Calculated properties

r2SCAN meta-GGA predicts that LiC3 (P6/mmm) has a volume of the conventional unit cell (Z = 2) of 59.20 Å³.
HSE06 hybrid DFT gives tetragonal RuW2Ti3 (#123) a cell volume (Z = 1) of 91.57 Å³ and a volume per atom of 15.26 Å³.
DFT (PBE) predicts that tetragonal InS (#140) has a cell volume of 423.0 Å³ and a number of atoms in the cell of 16.
r2SCAN meta-GGA predicts that orthorhombic Ni4La3Ge4 (#71) has a cell volume of 425.3 Å³ and a number of formula units Z of 2.
DFT (PBE) gives ThCr2Si2-type Co2LaSi2 a unit cell volume of 161.4 Å³, a number of formula units Z of 2 and a volume per atom of 16.14 Å³.
DFT-LDA predicts that ZrVSi (P4/nmm) has a unit cell volume of 93.79 Å³, a number of formula units Z of 2 and a volume per atom of 15.63 Å³.
rev-vdW-DF2 predicts that tetragonal Sc2Ge (#129) has a volume of the unit cell of 121.9 Å³ and a number of atoms in the cell of 6.
DFT (PBE) gives trigonal TlPt2S3 (#164) a unit cell volume (12 atoms) of 280.5 Å³.
r2SCAN meta-GGA predicts that cubic NbOsK2O6 (#225) has a volume of the conventional unit cell (Z = 4) of 490.0 Å³.
r2SCAN meta-GGA gives hexagonal MnHf6As2 (#189) a volume of the conventional unit cell of 170.0 Å³ and a number of formula units Z of 1.
MS-PBEl predicts that tetragonal CuSr2O4 (#139) has a conventional cell volume of 188.6 Å³ and a number of formula units Z of 2.
r2SCAN+rVV10 predicts that monoclinic MgCu2SiTe3Se (#8) has a volume of the unit cell of 414.1 Å³, a number of formula units Z of 2 and a volume per atom of 25.88 Å³.